{"formula": "Sc3Si6N11", "sg": "P4bm", "xc": "GFN1-xTB (tight binding)", "unit cell volume [Å³]": 485.8, "number of atoms in the cell": 40}
{"formula": "PdNi₂Al", "sg": "P4/mmm, No. 123", "xc": "DFT-PBEsol", "volume of the conventional unit cell (Z = 1) [Å³]": 48.30}
{"formula": "SrIn₅O₈", "sg": "F-43m, No. 216", "xc": "DFT-r2SCAN", "unit cell volume [Å³]": 823.8, "number of formula units Z": 4}
{"formula": "Ta(CN₂)N", "sg": "Pmn2₁, No. 31", "xc": "r2SCAN+rVV10", "cell volume (10 atoms) [Å³]": 117.7, "volume per atom [Å³]": 11.77}